DFT results

Calculations on Co3Gd2Ge5 in C2/c with DFT-r2SCAN yield a Gd 5d partial density of states at the Fermi level per eV per Gd atom of 0.31, a Gd 4f partial density of states at the Fermi level per eV per Gd atom of 0.026, a Co 3d partial density of states at the Fermi level per eV per Co atom of 0.52, a Ge 4s partial density of states at the Fermi level per eV per Ge atom of 0.015 and a Ge 4p partial density of states at the Fermi level per eV per Ge atom of 0.15.
Calculations on BiAgFr2F6 in Fm-3m with r²SCAN + SOC yield a spin-orbit-induced spin splitting in the valence band of 0.00 meV, a linear-in-k valence-band spin-splitting parameter of 0.00 eV Å, a conduction band spin-splitting energy of 0.00 meV and a linear spin-splitting coefficient of the conduction band of 0.00 eV Å.
Calculations on ThRuIn in C2/m with DFT-r2SCAN yield an average interband contribution to Im(ε) in the 800–2500 nm range of 37.
Calculations on amorphous In53Ga28Sn12Hf7 oxide with DFT-r2SCAN (remark: a learned potential made the glass) yield an ε(0) of 14.583.
With DFT-HSE06, we obtain for TaYbEu2O6 in C2/m a computed min. direct gap of 1.37 eV.
Calculations on ScZr12In3 in P4/mmm with DFT-r2SCAN (remark: metallic, and in good metals electrons carry most of the heat) yield a bulk/shear modulus ratio of 1.95, a longitudinal sound velocity vL of 4.83 km/s, a transverse elastic wave velocity vt of 2.66 km/s, an average sound speed v_avg of 2.97 km/s, a Debye temperature of 312 K and an amorphous limit of the lattice thermal conductivity of 0.71 W/(m·K).
Calculations on ZrO2–ZnO glass (63 mol% ZrO2, 37 mol% ZnO) with r²SCAN+rVV10 (remark: a learned potential made the glass) yield a Cahill-Pohl lower limit to the thermal conductivity at 300 K of 1.1 W/(m·K), a high-temperature minimum thermal conductivity (Cahill model) of 1.2 W/(m·K), a compressional wave velocity of 5.84 km/s and a transverse speed of sound of 3.00 km/s.
With DFT-r2SCAN, we obtain for Mg2Au8Ga in Immm a mean net atomic charge of Mg from Bader analysis of 1.65 e, a mean net atomic charge of Au from Bader analysis of -0.51 e and a mean net atomic charge of Ga from Bader analysis of 0.81 e.